With HSEsol, we obtain for Zn2GeSe4 in I-4, #82 a unit cell volume of 324.7 Å³, a number of formula units Z of 2 and a volume per atom of 23.19 Å³.
Calculations on W2MoS6 in Cm, #8 with PET-OMat-S+D3(BJ) (machine-learned potential) yield a volume of the conventional unit cell (Z = 2) of 316.5 Å³ and a volume per atom of 17.58 Å³.
Calculations on GdAuSc2O4 in P4/mmm, #123 with PBE yield a volume of the unit cell (8 atoms) of 124.1 Å³ and a volume per atom of 15.51 Å³.
With PBE0, we obtain for Ba4Cd2BiAs3 in Cm, #8 a volume of the unit cell of 690.9 Å³ and a number of formula units Z of 2.
With LDA, we obtain for Al2S3 in C2/m, #12 a conventional cell volume (Z = 4) of 344.8 Å³ and a volume per atom of 17.24 Å³.
Calculations on Ti2Ru3Al in P4/mmm, #123 with HISS yield a unit cell volume of 82.47 Å³ and a number of formula units Z of 1.
With AM05, we obtain for ordered In0.25Al0.75P0.5Sb0.5 in R3m, #160 a unit cell volume (hexagonal axes) of 624.8 Å³, a number of atoms in the cell of 24 and a volume per atom of 26.03 Å³.
With MACE-MPA-0 (machine-learned potential), we obtain for Co4Ni5In in P4/mmm, #123 a volume of the conventional unit cell of 119.4 Å³ and a number of atoms in the cell of 10.
With r2SCAN+rVV10, we obtain for PbGeS3 in P2_1/c, #14 a conventional cell volume of 497.8 Å³ and a number of atoms in the cell of 20.
Calculations on Zr4PdAu in P4/mmm, #123 with PBEsol yield a conventional cell volume (Z = 1) of 119.7 Å³ and a volume per atom of 19.96 Å³.
With r2SCAN+U, we obtain for MnMoO4 in P-42_1m, #113 a unit cell volume of 130.2 Å³ and a number of atoms in the cell of 12.
Calculations on Ni2AuIn in P4_2/mmc, #131 with PBEsol yield a unit-cell volume (16 atoms) of 226.7 Å³.